Computed values

Within r2SCAN+rVV10, RbGaS2 (rubidium gallium sulfide) [#15] (calculated at 300 K) is found to have a median mean free path of heat-carrying phonons of 32 nm, a median speed of heat-carrying phonons of 2.0 km/s and a median τph (heat carriers) of 13 ps. Within DFT-PBEsol, LiBiS2 [R-3m] (-0.75% biaxial strain in the (0001) plane) is found to have a lowest zone-centre optic mode frequency (negative when imaginary) of 100.3 cm⁻¹, an orientationally averaged electronic relative permittivity εr,∞ of 10.09 and a zero-frequency electronic refractive index (directional average) of 3.177. Within r2SCAN+U, Cu3Mn(PO4)4 [#6] is found to have a total magnetic moment per atom of 0.17 Bohr magnetons per atom. Within DFT-r2SCAN, Si64Se [P-43m] is found to have an avg. Bader vol. (Si) of 20.2 Å^3 and an avg. Bader vol. (Se) of 19.8 Å^3. Within r2SCAN+rVV10, Cmcm VB(001)/I4/mmm NbPd3(001) is found to have a work of separation W_sep of 4.95 J/m², a shortest distance across the interface of 2.19 Å and a Φ(VB) − Φ(NbPd3) of -0.672 eV. Within DFT-r2SCAN, a dilute Zr solute in DyRu2Si2 [I4/mmm] (remark: it replaces Dy) is found to have a ΔH_soln (at solute saturation) of 0.18 eV and a volume change ΔV of -5.0 Å³ per solute atom. Electrons in KYO2 [R-3m] was studied in HSE06 with spin–orbit coupling, where its peak thermoelectric power factor per relaxation time at 300 K equals 12 ×10¹⁰ W/(m K² s), its peak thermoelectric power factor per relaxation time at 600 K equals 35 ×10¹⁰ W/(m K² s) and its peak thermoelectric power factor per relaxation time at 900 K equals 66 ×10¹⁰ W/(m K² s). Within HSE06 with spin–orbit coupling, conduction electrons in SrNb2O3(PO4)2 [#166] is found to have a peak thermoelectric power factor per relaxation time at 300 K of 29 ×10¹⁰ W/(m K² s), a peak thermoelectric power factor per relaxation time at 600 K of 62 ×10¹⁰ W/(m K² s) and a peak thermoelectric power factor per relaxation time at 900 K of 86 ×10¹⁰ W/(m K² s). wurtzite MgTe [P63mc] was studied in r2SCAN+rVV10, where its G-modulus equals 13 GPa and its E-modulus equals 34 GPa. The point defect Mn_Ca in BaCaO2 (barium calcium oxide) [#62] (in the growth environment that most promotes this defect) was studied in r2SCAN with HSE06 band edges, where its formation energy at the VBM for charge state +3 equals -4.23 eV, its formation energy at the VBM for charge state +2 equals -3.57 eV, its formation energy at the VBM for charge state +1 equals -2.24 eV and its formation energy at the VBM for charge state -1 equals 4.36 eV. Within r2SCAN+DMFT at 600 K with a fixed double counting, the Zr-Co-Rh compound ZrCoRh2 [#63] (double counting: fixed, bands: r2scan, kelvin: 600) is found to have a magnetic-ion PDOS normalized to the total DOS at the poorer DMFT gap edge (0 when the gap is absent or determined by a wide band) of 0.00 %. AgPtBr2F4 [C2/m] was studied in DFT-r2SCAN, where its electric field gradient Vzz at F equals 23.3 ×10²¹ V/m² and its EFG asymmetry (F) equals 0.08. Within r2SCAN with spin–orbit coupling, electrons in Er2O2Se [P-3m1] is found to have a maximum PF/τ at 300 K with a Seebeck coefficient of at least 100 μV/K in magnitude of 7.6 ×10¹⁰ W/(m K² s). ScAlO3 (scandium aluminum oxide) [#148] was studied in MACE-MPA-0 (machine-learned potential) (remark: without LO-TO splitting), where its maximum zone-center phonon frequency (no LO-TO splitting) equals 707 cm⁻¹. Mn3Fe13 [Amm2] was studied in r2SCAN, with independent particles, where its film extinction coefficient at 193 nm equals 1.65 and its thin-film refractive index (n) at λ = 193 nm equals 1.05. The point defect F_O in double perovskite Sr2ZnMoO6 [#87] (8h site at (0.22, 0.3, 0)) was studied in DFT-HSE06 (remark: further charges may be stable), where its (+/0) CTL above the VBM equals 3.34 eV and its donor ionization energy (+/0) equals 0.31 eV.